{"formula": "ZnSiO₃", "sg": "R32", "case": "neutral O vacancy defect (2-fold site), calculated in a cell of 40 atoms", "xc": "DFT-r2SCAN", "theoretical widest gap in the density of states around EF [eV]": 2.603, "theoretical energy gap between occupied and unoccupied states [eV]": 2.603}
{"formula": "PaFrS₃", "sg": "Pm3̄m", "xc": "DFT-HSE06", "theoretical energy band gap [eV]": 2.08}
{"formula": "AlGaSe₂S", "sg": "P3̄m1", "xc": "r2SCAN+rVV10", "formation energy [eV/atom]": -0.87}
{"formula": "Ca3Sn2PbSe6", "sg": "C2/m", "xc": "DFT (LDA)", "remark": "doubtful: it includes the strain energy of another functional's geometry", "energy relative to the composition-weighted average of CaPbSe₂ and CaSnSe₂ in their P4/mmm forms [meV per atom]": 0.466}
{"formula": "AgZr3S6", "sg": "R-3", "xc": "DFT-r2SCAN", "density of states at the Fermi level [per eV per atom]": 0.32}
{"formula": "Zr₃Se₂", "sg": "I4/mmm", "case": "substitutional C impurity at the Se site, doped with 3.85% carbon", "xc": "DFT (LDA)", "electronic density of states near the Fermi level (within about 0.4 eV) [states/eV per atom]": 0.600}
{"formula": "Cr₈Fe₃MgO₁₆", "sg": "P4̄m2", "case": "for T = 600 K", "xc": "r2SCAN+U", "frequency at which the normalised accumulated lattice thermal conductivity reaches 50% [cm-1]": 65, "frequency at which the normalised accumulated lattice thermal conductivity reaches 90% [cm-1]": 212}
{"formula": "Ga₃Rh₄Y", "sg": "R3̄m", "xc": "DFT-r2SCAN", "average net Bader charge per Y atom [e]": 1.63, "average net Bader charge per Rh atom [e]": -0.77, "average net Bader charge per Ga atom [e]": 0.49}
{"formula": "NiRu₂IrLa₂", "sg": "C2/m", "xc": "optB88-vdW", "theoretical energy band gap [eV]": 0.00}
{"formula": "TiZr₃N₅", "sg": "C2/m", "xc": "DFT-r2SCAN", "magnetic moment per atom [μB/atom]": 0.00}
{"formula": "ordered Sn₀.₅Ge₀.₅O₂", "sg": "Cmmm", "case": "temperature: 300", "xc": "r2SCAN+rVV10", "lattice thermal conductivity along the c axis at 300 K (BTE, r2SCAN) [W/mK]": 39.33}
{"formula": "In₄TlI₅", "sg": "Immm", "xc": "DFT-PBEsol", "remark": "doubtful: differences from other cells or methods may come from unequal k-meshes, smearings or other settings", "relative permittivity εr (electronic contribution, averaged over directions)": 8.469}
{"formula": "Cu2WS4 on WSe2", "xc": "r2SCAN+rVV10 with HSE06 band edges", "conduction band offset ΔEc (positive if lower in WSe₂) [eV]": -0.315}
{"formula": "TaHf₃Sc₃N₈", "sg": "R3̄m", "xc": "DFT-r2SCAN", "Sc-3d N(EF) per eV per Sc atom": 0.25, "Hf-5d N(EF) per eV per Hf atom": 0.26, "Ta-5d N(EF) per eV per Ta atom": 0.15, "N-2p N(EF) per eV per N atom": 0.053}
{"formula": "Zr5Si3B", "sg": "P63/mcm", "xc": "DFT-r2SCAN", "ρλ along the worst axis [×10⁻¹⁶ Ω m²]": 30.7}
{"formula": "BN (100) [F4̄3m]/Ba₄As₂O (001) [I4/mmm] stack", "xc": "r2SCAN+rVV10 with HSE06 band edges", "valence band offset ΔEv (positive if lower in Ba₄As₂O) [eV]": -1.48, "conduction band offset ΔEc (positive if lower in Ba₄As₂O) [eV]": 3.18}
{"formula": "LaPS4", "sg": "P21/c", "xc": "r2SCAN+rVV10", "electron effective mass parallel to the layers [m0]": 1.0, "electron effective mass mn* (density of states) [m0]": 1.2, "effective density of states at the conduction band edge at 300 K [cm^-3]": 3.1e+19, "E_CB2 − E_CB1 [eV]": 0.12, "mh* [m0]": 1.5, "hole mass mh along the layers [m0]": 1.2}
{"formula": "Sn₄AgFe", "sg": "I4/mcm", "xc": "DFT-r2SCAN", "density of states at the Fermi level [per eV per atom]": 0.30}
{"formula": "Al₃Cu₂Ti", "sg": "Cmmm", "xc": "DFT-r2SCAN", "n(Ti 3d) per atom summed over filled states": 3.2, "barycentre of the filled part of the Ti 3d band referenced to the Fermi energy [eV]": -1.62, "n(Cu 3d) per atom summed over filled states": 9.7, "barycentre of the filled part of the Cu 3d band referenced to the Fermi energy [eV]": -3.67, "n(Al 3p) per atom summed over filled states": 2.4, "barycentre of the filled part of the Al 3p band referenced to the Fermi energy [eV]": -3.80}
{"formula": "Al₂CuPtTi₂", "sg": "P6̄m2", "xc": "PET-OMAD-S (machine-learned potential)", "wavenumber of the lowest-lying optical phonon at the Brillouin zone centre (negative if imaginary) [cm-1]": 74.34}
{"formula": "monoclinic ZrO2", "sg": "P21/c", "case": "C on O's site next to Sr on Zr's site", "xc": "DFT-r2SCAN", "Eb (C_O²⁺ + Sr_Zr²⁻ ⇌ (C_O–Sr_Zr)⁰, > 0 is attractive) [eV]": 1.35, "Eb (C_O⁺ + Sr_Zr²⁻ ⇌ (C_O–Sr_Zr)⁻, > 0 is attractive) [eV]": 0.93, "Eb (C_O⁰ + Sr_Zr²⁻ ⇌ (C_O–Sr_Zr)²⁻, > 0 is attractive) [eV]": 0.55, "Eb (C_O²⁻ + Sr_Zr²⁻ ⇌ (C_O–Sr_Zr)⁴⁻, > 0 is attractive) [eV]": -1.43}
{"formula": "NbGaO₄", "sg": "Pnc2", "case": "for T = 600 K", "xc": "DFT-r2SCAN", "frequency at which the normalised accumulated lattice thermal conductivity reaches 50% [cm-1]": 83, "frequency at which the normalised accumulated lattice thermal conductivity reaches 90% [cm-1]": 366}
{"formula": "BaTe₃O₈(101) slab", "sg": "P4₂/m", "xc": "r2SCAN+rVV10", "surface formation energy [J/m2]": 0.95}
{"formula": "Cu₄NaSb", "sg": "F4̄3m", "xc": "DFT-PBEsol", "K0 [GPa]": 99}
{"formula": "Zr₂ThLi₆N₆", "sg": "P3̄1m", "xc": "DFT-r2SCAN", "theoretical energy band gap [eV]": 2.37}
{"formula": "PtB", "sg": "P-3m1", "case": "(11-20) surface, 6.1 Å film", "xc": "PET-OMat-S (machine-learned potential)", "surface formation energy [J/m2]": 1.54}
{"formula": "Zn₄YCa₃", "sg": "P4/mmm", "xc": "DFT-r2SCAN", "n(Y 4d) per atom summed over filled states": 2.7, "barycentre of the filled part of the Y 4d band referenced to the Fermi energy [eV]": -1.69, "n(Zn 3d) per atom summed over filled states": 10, "barycentre of the filled part of the Zn 3d band referenced to the Fermi energy [eV]": -7.19}
{"formula": "MnZn₂AgS₄", "sg": "I4̄2m", "xc": "DFT-r2SCAN", "σ_abs/V for a small spherical nanoparticle in water at λ = 400–700 nm [μm²/μm³]": 2.8, "σ_abs/V for a small spherical nanoparticle in water at λ = 700–1350 nm [μm²/μm³]": 16}
{"formula": "ordered TiIn₀.₈Ga₀.₂", "sg": "P4/mmm", "case": "[110] axis strained uniaxially by -1.5%", "xc": "DFT-r2SCAN", "mean transverse strain ε_trans [%]": 0.484}
{"formula": "AuRb₂BrF₈", "sg": "Immm", "xc": "DFT-r2SCAN", "bandgap (r2SCAN, SOC not included) [eV]": 2.65}
{"formula": "SnCr₄Nb", "sg": "F4̄3m", "xc": "DFT-r2SCAN", "formation energy [eV/atom]": 0.22}
{"formula": "AgTlGeSe₃", "sg": "P2₁/m", "xc": "r2SCAN+rVV10", "mean energy of the filled germanium 4s states measured from the valence band edge [eV]": -9.93, "n(Ge 4p) per atom summed over filled states": 2.3, "n(Se 4p) per atom summed over filled states": 4.5, "mean energy of the filled selenium 4p states measured from the valence band edge [eV]": -2.79}